DFT results

r2SCAN gives BaMgAu2Ga2 in #164 a unscreened plasma energy of free electrons of 5.04 eV, a least unscreened plasma energy over polarisations of 1.08 eV, a lowest plasmon of 9.40 eV, a plasmonic quality −ε1/ε2 at 633 nm of 0.01, a sunlight absorbed by an opaque piece of 41 % and a daylight through a 10 nm film of 33 %.

HSE06 predicts that tetragonal Si3Ge(112) [diamond structure (110)] grown on tetragonal Ga2AsP(112) [zincblende (110)] (remark: not checked against measurements) has a valence offset (film less substrate) of 0.29 eV and a conduction offset (film less substrate) of -0.63 eV.

r²SCAN+SOC predicts that Y9ZrIn6 in P1 (middle pair) (remark: doubtful: it includes the strain energy of another functional's geometry) has an interaction energy of the pair (negative for attraction) of 0.606 eV.

r2SCAN gives rutile VO2 in P42/mnm (+0.75% biaxial strain in the (110) plane) a lowest optical phonon at the zone centre (negative if imaginary) of -309.6 cm⁻¹.